Simulation summary

crystal  space group  system  method  remark  result
Rb2NiAuO4  Cm  -  HSE06 hybrid DFT  -  largest magnitude of the magnetisation integrated over one Ni-centred atomic sphere 0.82 μB
CsCuMnBr6  P1  -  r²SCAN+U+rVV10  -  formation energy per atom -1.0 eV per atom
tetragonal Mo₂Si  I4/mcm, no. 140  -  DFT (PBEsol)  -  lowest optical phonon frequency at Γ (imaginary shown as negative) 142.1 cm⁻¹
orthorhombic GaNa₃As₂  Ibam, no. 72  -  r²SCAN+rVV10  -  atomic volume 24 Å3/atom
CaPtTeO6  P312  holes  HSE06 + SOC  The holes are so heavy that they may hop rather than move in bands, which the calculation assumes  maximum S²σ/τ at 300 K 14 ×10¹⁰ W/(m K² s); maximum S²σ/τ at 600 K 16 ×10¹⁰ W/(m K² s); maximum S²σ/τ at 900 K 16 ×10¹⁰ W/(m K² s)
monoclinic Ga₂TeSeS  Cc, no. 9  300 K  r²SCAN+rVV10  -  size of cubic forces relative to harmonic forces in per cent for classical thermal motion 18; percent 4-phonon contribution to τ⁻¹ of heat-carrying phonons 26; percentage contribution of tunneling to thermal conductivity 3
tetragonal In₂Ir₃Ta  P4/mmm, no. 123  -  r2SCAN meta-GGA  -  ρ × λ (worst axis) 10.5 ×10⁻¹⁶ Ω m²
Cu6MoO8  Pm-3  -  mBEEF  doubtful: it includes the strain energy of another functional's geometry  formation energy per atom -0.8 eV per atom
tetragonal VK₂CsSe₄  I-42m, no. 121  -  r²SCAN+rVV10  -  E_hull 96 meV/atom; cohesive energy per atom 3.48 eV per atom; crystal density 3.32 g/cm3
orthorhombic Zr₂NbC  Cmcm, no. 63  +3% (010) biaxial strain  PET-OMat-S (machine-learned potential)  -  lowest optical phonon frequency at Γ (imaginary shown as negative) -96.34 cm⁻¹
orthorhombic AuAgLa₄N  Cmcm, no. 63  -  r2SCAN meta-GGA  -  spectral width of the indefinite-permittivity range 0.00 eV; mean imaginary part of the interband dielectric function from 800 to 2500 nm 23
cubic GaIrOsTi  F-43m, no. 216  interstitial H (Hᵢ)  r2SCAN meta-GGA  may include the filling of a band  H binding energy (one added atom) -1.48 eV
cubic InPdTe  F-43m, no. 216  -  r2SCAN meta-GGA  -  Bader volume averaged over Pd sites 20.1 Å^3; Bader volume averaged over In sites 21.4 Å^3; Bader volume averaged over Te sites 30.4 Å^3
HfNCl on SiH  -  -  r²SCAN+rVV10  -  binding energy Eb 8.33 meV Å⁻²; interface spacing 2.68 Å; potential step due to the interface dipole -0.0357 eV
tetragonal In₂CuTi₂Zr  I4/mmm, no. 139  -  r²SCAN+D3(BJ)-ATM  -  formation energy per atom -0.2 eV per atom
monoclinic TiPaLiO₅  C2/c, no. 15  -  r²SCAN shifted to the HSE06 gap  -  refractive index along the a axis at 589 nm 1.91; refractive index n for 589 nm light polarised normal to (001) 2.00; refractive index nb at 589 nm 2.00
orthorhombic SnAs₂Te₄  Cmcm, no. 63  -  r²SCAN+rVV10  -  average net Bader charge per Sn atom 0.66 e; average net Bader charge per As atom 0.20 e; average net Bader charge per Te atom -0.26 e
trigonal ZnVCaF₆  P312, no. 149  +3.6% (0001) biaxial strain  CAM-B3LYP  -  lowest optical phonon frequency at Γ (imaginary shown as negative) 120.9 cm⁻¹
orthorhombic TiScB₄  Pmmm, no. 47  (101) slab  r2SCAN meta-GGA  -  electron work function 3.9 eV
La2PtAgZn  P21/m  -  r2SCAN meta-GGA  -  DOS at the Fermi level 0.75 per eV per atom
LaSe(100) deposited on InP(110)  -  -  r²SCAN+rVV10  this method failed a lab check: work of separation  work of separation W_sep 1.17 J/m2
quartz-type AlAsO₄  -  -  r2SCAN meta-GGA  signs depend on the cell's orientation  piezoelectric charge constant (d11) 4.6 pC/N; piezoelectric charge constant (d14) 1.3 pC/N
triclinic Ta₆Mn₂Zn₃O₂₀  P1, no. 1  -  r²SCAN+U  -  electron effective mass m* 0.93 m0
MnCoNiIn  F-43m  -  r2SCAN meta-GGA  -  DOS at the Fermi level 0.32 per eV per atom